DFT results

According to r2SCAN+rVV10 with HSE06 band edges, a HfS<sub>2</sub>/SnSe<sub>2</sub> heterobilayer has an electron barrier from the bottom layer into the top layer of 0.197 eV. At the r2SCAN+rVV10 with HSE06 band edges level, a MgBr<sub>2</sub>/MoSi<sub>2</sub>N<sub>4</sub> heterobilayer shows an electron barrier from the bottom layer into the top layer of 1.41 eV. According to r2SCAN+rVV10 with HSE06 band edges, a SnSe<sub>2</sub>/MoSe<sub>2</sub> heterobilayer has an electron barrier from the bottom layer into the top layer of -1.21 eV. According to r2SCAN+rVV10 with HSE06 band edges, WSi2N4 on GaSe has an electron barrier from the bottom layer into the top layer of 0.373 eV. At the r2SCAN+rVV10 with HSE06 band edges level, a W<sub>0.5</sub>Mo<sub>0.5</sub>Te<sub>2</sub>/MoTe<sub>2</sub> heterobilayer shows an electron barrier from the bottom layer into the top layer of 0.104 eV. At the r2SCAN+rVV10 with HSE06 band edges level, a MoTeSe/WSeS heterobilayer shows an electron barrier from the bottom layer into the top layer of -0.189 eV. At the r2SCAN+rVV10 with HSE06 band edges level, a Ca(OH)<sub>2</sub>/SiH heterobilayer shows an electron barrier from the bottom layer into the top layer of 1.69 eV.